compound	space group	functional	result	experiment
Zr3Nb2Rh3	P63/mcm	PBE	density 8.62 g/cm³; energy above competing phases 81 meV/atom; cohesive energy 6.75 eV/atom; states at Fermi level 1.25 per eV per atom	-
Ru2TaIn	Fm-3m	r2SCAN	density 13.04 g/cm³; cohesive energy 6.17 eV/atom; states at Fermi level 0.044 per eV per atom	-
AuBrF	C2/m, no. 12	rev-vdW-DF2	density 7.33 g/cm³; energy above competing phases 15 meV/atom	-
ThGe2O6	P-31m	r2SCAN	density 7.32 g/cm³; cohesive energy 6.02 eV/atom	-
In2PtCe	Cmcm, no. 63	PBE	density 10.05 g/cm³; energy above competing phases 51 meV/atom; cohesive energy 4.30 eV/atom; states at Fermi level 2.17 per eV per atom	-
kamiokite (Mo3Fe2O8)	-	r²SCAN+U	density 5.98 g/cm³; energy above competing phases 94 meV/atom	density 6.02 g/cm³ (kamiokite, X-ray density from cell)
Li2NiAl3	P4/mmm	PBE	density 3.05 g/cm³; energy above competing phases 95 meV/atom; cohesive energy 3.33 eV/atom; states at Fermi level 0.30 per eV per atom	-
NiSc3Si3	Imm2, no. 44	PBE	density 3.78 g/cm³; cohesive energy 5.15 eV/atom; states at Fermi level 0.78 per eV per atom	-
HoLiO2	P3m1, no. 156	r2SCAN	density 6.54 g/cm³; energy above competing phases 70 meV/atom	-
CaCs6P2Te	R-3m, no. 166	PBE	density 3.14 g/cm³; energy above competing phases 121 meV/atom; cohesive energy 2.06 eV/atom	-
Co4ZrScSi4	P4/mmm, no. 123	r2SCAN	density 6.03 g/cm³; energy above competing phases -1 meV/atom; cohesive energy 5.46 eV/atom; states at Fermi level 0.40 per eV per atom	-
rubidium hexafluorotungstate(V)	R-3m, no. 166	PBE	density 4.29 g/cm³; energy above competing phases -69 meV/atom; cohesive energy 4.75 eV/atom	-